First-principles data

Task: estimate the r²SCANh result for HgMg16Sr7P16 in Cm.
Answer: cell volume V (Z = 2) 1850 Å³

Task: estimate the r2SCAN meta-GGA result for Ca6TiO8 in Fm-3m.
Answer: cell volume V 835.2 Å³ and number of atoms in the cell 60

Q: What does DFT (PBE) give for K2AgSbS4 in Fddd?
A: The cell volume V (Z = 8) is 1940 Å³.

Q: What does r²SCAN+rVV10 give for ZrCe2Rb2Se6 in C2/m?
A: The cell volume V is 733.3 Å³, the number of atoms in the cell is 22 and the volume per atom is 33.33 Å³.

Task: estimate the DFT (PBE) result for Ni6Co6YB6 in R-3m.
Answer: cell volume V (hexagonal axes) 565.4 Å³ and number of formula units Z 3

Q: What does r2SCAN meta-GGA give for HgMn2SeTe2 in Cm (remark: not the ground state)?
A: The cell volume V is 370.7 Å³ and the number of formula units Z is 2.

Task: estimate the SG4 result for AuRb3Cl2 in Immm.
Answer: cell volume V 457.2 Å³, number of formula units Z 2 and volume per atom 38.10 Å³

Q: What does r2SCAN meta-GGA give for Mn2BaSi2 in I4/mmm (remark: doubtful: it relaxed to a cell whose proportions differ from the given one's by over 8%)?
A: The cell volume V is 207.4 Å³ and the number of atoms in the cell is 10.

Task: estimate the DFT (PBE) result for AlInZr4C2 in P-6m2.
Answer: cell volume V (8 atoms) 143.9 Å³

Q: What does DFT (PBEsol) give for SnAgCl3 in P1?
A: The cell volume V is 151.9 Å³ and the number of atoms in the cell is 5.

Q: What does PBE0 give for β-brass (ZnCu) in Pm-3m?
A: The cell volume V is 25.90 Å³, the number of formula units Z is 1 and the volume per atom is 12.95 Å³.

Q: What does r²SCAN+U give for TiMn7Ca7SrO23 in P1?
A: The cell volume V (Z = 1) is 428.6 Å³ and the volume per atom is 10.99 Å³.